Simulation summary

Formula	Symmetry	Theory	Result
WO3	Pm-3m	AM05	cell volume (Z = 1) 55.18 Å³
trigonal BaGe$_{4}$O$_{9}$	#150	HSE	conventional cell volume (42 atoms) 560.7 Å³; volume per atom 13.35 Å³
Ho4O4S3	Amm2	r2SCAN+rVV10	unit cell volume 360.6 Å³; number of formula units Z 2
monoclinic V$_{5}$O$_{9}$	#12	r²SCAN	volume of the conventional unit cell 611.5 Å³; number of atoms in the cell 56
TiCoNi2Ge2	P4mm	r²SCAN	unit cell volume (Z = 1) 79.63 Å³
monoclinic NbWSi$_{4}$	#12	GGA-PBEsol	unit cell volume 166.7 Å³; number of formula units Z 2
cubic Ga$_{4}$P$_{3}$N	#215	GGA-PBE	volume of the unit cell 146.4 Å³; number of atoms in the cell 8
trigonal NbSSe	#164	GFN1-xTB (tight binding)	cell volume V (12 atoms) 195.9 Å³
tetragonal CrPt$_{2}$AuZn$_{2}$	#99	GGA-PBE	unit-cell volume 90.60 Å³; number of formula units Z 1
trigonal Ni$_{2}$Sb$_{2}$Te$_{5}$	#143	r2SCAN+rVV10	cell volume (45 atoms) 1218 Å³
tetragonal CsAgSe	#129	r2SCANh	unit cell volume 184.8 Å³; number of atoms in the cell 6
monoclinic Gd$_{2}$HgPtAl$_{8}$Ge$_{4}$	#12	HSE	unit cell volume (32 atoms) 643.5 Å³; volume per atom 20.11 Å³
tetragonal BiCrO$_{3}$	#122	r2SCAN+U	volume of the conventional unit cell (Z = 8) 505.2 Å³
monoclinic LiAgPb$_{2}$S$_{3}$	#8	HSE	unit cell volume 342.3 Å³; number of formula units Z 2; volume per atom 24.45 Å³
triclinic Nd$_{2}$MoTe$_{4}$O$_{14}$	#2	r2SCAN+rVV10	unit cell volume (Z = 2) 656.9 Å³
tetragonal Zr$_{4}$CuNi	#97	GGA-PBEsol	unit-cell volume (Z = 2) 215.9 Å³; volume per atom 17.99 Å³
zinc-blende AlP	F-43m	PET-OMat-S+D3(BJ) (machine-learned potential)	conventional cell volume 162.1 Å³; number of atoms in the cell 8
Hf3ZrC2N2	C2/m	PET-OMAD-S (machine-learned potential)	cell volume V (16 atoms) 190.8 Å³; volume per atom 11.92 Å³
MnFeAl2Sn2	P-4m2	AM05	unit-cell volume 99.19 Å³; number of formula units Z 1
V4MnFe3	P4/mmm	r²SCAN	unit cell volume (Z = 1) 104.2 Å³
monoclinic Tl$_{2}$Hg$_{3}$Se$_{4}$	#15	r²SCAN	volume of the conventional unit cell (36 atoms) 1053 Å³; volume per atom 29.24 Å³
MnNi	Pmma	MEAM (force field)	volume of the unit cell 46.92 Å³; number of atoms in the cell 4
CsRbHfF6	P3m1	GGA-PBE	unit cell volume (Z = 1) 178.0 Å³
rock-salt HfC	Fm-3m	PET-MAD-S 1.6 (machine-learned potential)	unit cell volume 100.0 Å³; number of atoms in the cell 8
hexagonal Cu$_{2}$SnSb	#187	HSE	unit cell volume 77.09 Å³; number of formula units Z 1
LuSbPNF2	Pm	GGA-PBE	unit cell volume 219.6 Å³; number of atoms in the cell 12; volume per atom 18.30 Å³
rhombohedral AcOH	#166	GGA-PBEsol	cell volume V (hexagonal axes) 309.2 Å³; number of formula units Z 6
rhombohedral Zn$_{2}$AlBiO$_{6}$	#146	GGA-PBEsol	volume of the conventional unit cell (hexagonal axes, 30 atoms) 321.1 Å³
orthorhombic TaIrSi	#62	r2SCAN+rVV10	conventional cell volume 174.8 Å³; number of formula units Z 4
TiCl4	P2/c	optB88-vdW	conventional cell volume (Z = 2) 243.7 Å³
orthorhombic Al$_{3}$P$_{2}$As	#44	GGA-PBE	unit cell volume (Z = 2) 261.0 Å³
hexagonal PdNi$_{3}$	#194	EAM (force field)	cell volume (8 atoms) 96.77 Å³; volume per atom 12.10 Å³